r²SCAN+rVV10 predicts that PdGeS3 (Cmc21) has an average net Bader charge per Pd atom of 0.42 e, an average net Bader charge per Ge atom of 1.35 e and an average net Bader charge per S atom of -0.59 e.
DFT-r2SCAN gives La₂O₆PdRh (C2/m) an average net Bader charge per La atom of 2.13 e, an average net Bader charge per Pd atom of 0.88 e, an average net Bader charge per Rh atom of 1.59 e and an average net Bader charge per O atom of -1.12 e.
r²SCAN+rVV10 predicts that C₁₀H₂₂MgN₄O₁₆P₄ (P1̄) has an average net Bader charge per N atom of -1.35 e, an average net Bader charge per H atom of 0.41 e, an average net Bader charge per Mg atom of 1.79 e, an average net Bader charge per C atom of 0.33 e, an average net Bader charge per P atom of 3.62 e and an average net Bader charge per O atom of -1.45 e.
r²SCAN+rVV10 predicts that C3H4KN9O3 (P-1) has an average net Bader charge per K atom of 0.89 e, an average net Bader charge per C atom of 0.94 e, an average net Bader charge per O atom of -0.73 e, an average net Bader charge per N atom of -0.34 e and an average net Bader charge per H atom of 0.38 e.
r²SCAN+rVV10 predicts that AgNb₄P₂S₂₀ (C2/c) has an average net Bader charge per Ag atom of 0.43 e, an average net Bader charge per Nb atom of 1.78 e, an average net Bader charge per P atom of 1.69 e and an average net Bader charge per S atom of -0.55 e.
DFT-r2SCAN predicts that Au₅Cu₂Ga (I4/mmm) has an average net Bader charge per Cu atom of 0.37 e, an average net Bader charge per Au atom of -0.27 e and an average net Bader charge per Ga atom of 0.61 e.
r²SCAN+rVV10 predicts that As₄Ca₂Na₄Sn (Cc) has an average net Bader charge per Na atom of 0.82 e, an average net Bader charge per Ca atom of 1.42 e, an average net Bader charge per Sn atom of 0.59 e and an average net Bader charge per As atom of -1.67 e.
DFT-r2SCAN predicts that Na₃PaS₆Sc₂ (C2/m) has an average net Bader charge per Na atom of 0.86 e, an average net Bader charge per Sc atom of 1.80 e, an average net Bader charge per Pa atom of 2.15 e and an average net Bader charge per S atom of -1.39 e.
DFT-r2SCAN gives Ge₄La₂Ni₃Sn (P4̄m2) an average net Bader charge per La atom of 1.49 e, an average net Bader charge per Ni atom of -0.42 e, an average net Bader charge per Sn atom of 0.09 e and an average net Bader charge per Ge atom of -0.46 e.
DFT-r2SCAN predicts that Ba₂Cu₂Pd (C2/m) has an average net Bader charge per Ba atom of 1.15 e, an average net Bader charge per Pd atom of -1.04 e and an average net Bader charge per Cu atom of -0.63 e.
DFT-r2SCAN predicts that La8PdAl2 (C2/m) has an average net Bader charge per La atom of 0.66 e, an average net Bader charge per Pd atom of -1.98 e and an average net Bader charge per Al atom of -1.65 e.
r²SCAN+U+rVV10 predicts that F₆FeY (C2/m) has an average net Bader charge per Y atom of 2.44 e, an average net Bader charge per Fe atom of 2.16 e and an average net Bader charge per F atom of -0.77 e.